Computed values

Formula	Symmetry	Functional	Remark	Result
monoclinic Ni1 Y1 Zn3	P21/m	r²SCAN	-	volume of the conventional unit cell (10 atoms) 167.1 Å³
monoclinic Au1 Br6 Os1	C2/m	r2SCAN+rVV10	-	volume of the conventional unit cell 455.8 Å³; number of formula units Z 2
rhombohedral F1 O2 Y1 Zn1	R3m	r²SCAN	-	volume of the conventional unit cell (hexagonal axes) 197.2 Å³; number of atoms in the cell 15; volume per atom 13.15 Å³
hexagonal Nb1 Se1	P-6m2	rev-vdW-DF2	-	volume of the conventional unit cell (Z = 1) 36.27 Å³
orthorhombic Mn1 Sn3	Cmce	r²SCAN	-	volume of the conventional unit cell (32 atoms) 771.5 Å³
monoclinic Bi1 In1 Se3	C2/m	PET-OMat-S+D3(BJ) (machine-learned potential)	-	volume of the conventional unit cell 531.5 Å³; number of formula units Z 4
monoclinic Cu1 Mg1 S3	C2/c	r²SCAN	-	volume of the conventional unit cell 774.0 Å³; number of formula units Z 8
monoclinic Sb4 Se1 Te5	P2/m	MACE-MPA-0+D3(BJ) (machine-learned potential)	-	volume of the conventional unit cell 306.3 Å³; number of formula units Z 1; volume per atom 30.63 Å³
monoclinic Br4 O1 Rb1 V1	C2	rev-vdW-DF2	doubtful: two programs disagree under rev-vdW-DF2	volume of the conventional unit cell 383.3 Å³; number of atoms in the cell 14
rhombohedral C5 Ta2 Ti1 W2	R3m	SevenNet-l3i5 (machine-learned potential)	-	volume of the conventional unit cell (hexagonal axes, Z = 3) 323.5 Å³; volume per atom 10.78 Å³
tetragonal B2 C2 Ca1	I4/mcm	r²SCAN	-	volume of the conventional unit cell (Z = 4) 210.8 Å³
tetragonal Cu12 Mg3 W1	P4/mmm	GGA-PBEsol	-	volume of the conventional unit cell (Z = 1) 203.7 Å³